Within r²SCAN+rVV10, from the optical spectrum, Au₁₂HgSn₆ (space group R3̄) is found to have an ω_p,intra of 4.36 eV.